Simulation summary

Compound, Symmetry, System, Method, Remark, Defect formation energy E^f for a mid-gap Fermi level [eV]
BeZnSn2As4, "I-4, No. 82", "Zn_Sn, site 2b at 0 0 0.5, in the growth that favours it most", r2SCAN with HSE06 band edges, further charges may be stable, 0.22